Calculated properties

With LDA, we obtain for At2 Pb1 (space group #166) a directional harmonic mean hole mass ⟨1/m_h*⟩⁻¹ of 0.364 m0.
Calculations on Li1 Na1 Te1 (space group #129) with r2SCAN (remark: doubtful) yield a directional harmonic mean hole mass ⟨1/m_h*⟩⁻¹ of 0.534 m0.
With LDA, we obtain for C6H4BCl3N2Se (space group #12) (at 6 GPa) a directional harmonic mean hole mass ⟨1/m_h*⟩⁻¹ of 1.283 m0.
Calculations on C4H10Cl2N10Zn (space group #15) (at 4 GPa) with r2SCAN (remark: doubtful) yield a directional harmonic mean hole mass ⟨1/m_h*⟩⁻¹ of 4.915 m0.
With PBEsol, we obtain for KCdFBrCl (space group Cm) (remark: doubtful) a directional harmonic mean hole mass ⟨1/m_h*⟩⁻¹ of 1.191 m0.
With r2SCAN+rVV10, we obtain for T-phase bismuth iron oxide (-1.5% uniaxial strain along [100]) (remark: doubtful) a directional harmonic mean hole mass ⟨1/m_h*⟩⁻¹ of 1.360 m0.
Calculations on C2 Cl4 N3 P1 (space group #63) with r2SCAN yield a directional harmonic mean hole mass ⟨1/m_h*⟩⁻¹ of 1.808 m0.
With r2SCAN+rVV10, we obtain for CdHg2S2Se (space group C2) a directional harmonic mean hole mass ⟨1/m_h*⟩⁻¹ of 0.759 m0.